Computed values

At the DD-RSH-CAM level, Zr incorporated on the Tb sublattice (Zr_Tb) in LiTbSe₂ (R-3m, No. 166) (remark: further charges may be stable; 4f levels left out) shows a transition level above valence band (+1/0) of 2.28 eV and a transition level below conduction band (+1/0) of 0.38 eV. At the HSE06 level, a vacancy on the Sc sublattice (V_Sc) in Rb₂YScTe₄ (P2/m, No. 10) shows a transition level above valence band (-1/-3) of 0.81 eV and a transition level below conduction band (-1/-3) of 0.96 eV.